DFT results

Within r²SCAN, Pt2Al is found to have a volume change on forming from the elements of -5.70 %, a heat of formation of -262.2 kJ/mol and an energy above competing phases of -6.0 kJ/mol. Au10In3 was studied in r²SCAN, where its volume change on forming from the elements equals -6.59 %, its heat of formation equals -165 kJ/mol, its energy above competing phases equals -1.6 kJ/mol, its Young's modulus equals 48.6 GPa, its bulk modulus equals 131 GPa and its shear modulus equals 17 GPa. Within r²SCAN, AuIn2 with copper occupying 3 out of 7 gold sites is found to have a volume change on forming from the elements of -0.388 %, a heat of formation of -0.209 eV/atom and an energy above competing phases of -0.023 eV/atom. Fe3Sn2 with platinum occupying 5 out of 12 iron sites and gallium occupying 3 out of 8 tin sites was studied in r²SCAN (remark: it fails the test of stability), where its volume change on forming from the elements equals -3.69 %, its heat of formation equals -0.2488 eV/atom and its energy above competing phases equals 0.1585 eV/atom.